1. NaNi3O6 (No. 63), temperature: 300: Boltzmann equation in PET-OMat, on a structure that the potential relaxed and DFT didn't (remark: without scattering by spins) κ_lat along the b axis at room temperature from the phonon Boltzmann equation with a machine-learned potential 9.64 W/m-K, MLIP-based BTE lattice thermal conductivity along c at room temperature 0.96 W/m-K